Calculated properties

Within DFT-r2SCAN, Hf6MnSi2 (space group No. 189) is found to have a magnetisation of 0.17 T and a spin polarisation at Fermi level of 35 %.

YCoO3 (yttrium orthocobaltite) (space group No. 62) was studied in DFT-HSE06, where its computed least direct gap equals 3.18 eV and its computed band gap with spin-orbit coupling equals 3.17 eV.

IrPtSn4 (space group No. 123) was studied in DFT-PBEsol, where its bulk modulus equals 120 GPa.

La3AuGe2 (space group No. 62) was studied in DFT-r2SCAN, where its sizes of spin moments (with spin-orbit coupling, La) equals 0.19 μB and its net spin moment (with spin-orbit coupling) equals 1.74 μB per formula unit.

Neutral Va(Cu) (site 1 of 2) in AuCu3 (space group No. 139) (32 atoms per supercell) was studied in DFT-HSE06, where its density of states within about 0.4 eV of the Fermi level equals 0.239 states/eV per atom.

CaYPd4Sn2 (space group P-6m2) was studied in DFT-r2SCAN, where its width of hyperbolic range equals 0.00 eV and its mean interband ε2 from 800 to 2500 nm equals 15.

Within DFT-r2SCAN, Y4RhAu3 (space group P4/mmm) is found to have a computed band gap with spin-orbit coupling of 0.00 eV.

A (001) slab of Ba2SnS3F2 (space group No. 62) (outermost layer 2 S, subsurface a half layer of Ba and S, from the bulk band edges) was studied in DFT-HSE06, where its surface electron affinity equals 2.0 eV.

The (100) surface of OsAsSe (space group P21/c) was studied in DFT-r2SCAN, where its surface energy equals 1.0 J/m2.

Within DFT-r2SCAN, the Si(N)-P(Si) complex in β-trisilicon tetranitride (space group No. 176) (remark: P_Si–Si_N(0) can rearrange into a lower defect; P_Si–Si_N can rearrange into a lower defect) is found to have a metastable transition level above valence band (+1/0) of 0.68 eV.

Within DFT-HSE06, Ba3InSb3 (space group No. 64) is found to have a computed band gap of 0.7 eV.

C(N) in ordered In0.5Al0.5N (space group No. 26) (Wyckoff position 2a at (0, 0.19, 0.59), chemical potentials set by the host's decomposition phases) was studied in r2SCAN with HSE06 band edges, where its formation energy with Fermi level in mid gap equals 3.70 eV.

YScSn (space group No. 129) was studied in DFT-r2SCAN, where its states at the Fermi level equals 0.66 per eV per atom.

Within DFT-PBEsol, the (012) surface of CaNbO3 (space group Pnma) is found to have a surface energy of 1.5 J/m2.

Ga2GeS (space group No. 122) was studied in Boltzmann equation in r2SCAN, where its share of the lattice thermal conductivity that is tunnelling between modes at 300 K by the Boltzmann equation in r2SCAN equals 2.29 %, its ratio of the best direction's lattice thermal conductivity to the worst's at 300 K by the Boltzmann equation in r2SCAN equals 1.01, its lattice thermal conductivity in its worst direction at 300 K by the Boltzmann equation in r2SCAN equals 9.29 W/(m K), its mean width of the phonons, as a share of their frequency, in r2SCAN at 300 K equals 1.6 % and its mean lattice thermal conductivity in r2SCAN at 300 K equals 9.34 W/(m K).

A 2D sheet of HgPH3 (space group No. 11) (1-layer-thick film) was studied in rVV10, where its surface electron affinity equals 3.1 eV.